First-principles data

PbTiO3 (P21/m) | HSE | calculated direct band gap: 4.072 eV
Pd₂P₂O₇(001) slab (C2/c, no. 15), outermost layer a half layer of Pd, subsurface 2 O | r²SCAN | height of occupied surface states above the valence-band maximum (VBM): 0.17 eV | energy of the lowest unoccupied surface state below the CBM: 0.12 eV | tensile surface stress τ averaged over in-plane directions: 0.2 N/m
LiSrHTa₂O₇ (Ama2, no. 40), substitutional ruthenium on the tantalum site (6-fold site), doped with 12.5% ruthenium | HISS (remark: doubtful: differences from other cells or methods may come from unequal k-meshes, smearings or other settings) | maximum atom-resolved spin moment: 1.844 μ_B
Fe3Co3Pt2Ni2 (Pm), Ir substituting for Pt (14-fold site), 1 in 6 | GGA-PBEsol | a: 6.384 Å | b: 2.720 Å | unit-cell edge length c: 6.773 Å | ⟨dNN⟩ (dopant site, 14-fold coordination): 2.703 Å | atomic volume change ΔΩ/Ω0: -0.201 %